Computed values

## orthorhombic Ga1 S5 Y7 (space group Cmcm)
DFT-r2SCAN results
number of electrons outside the atoms per formula unit: 0.13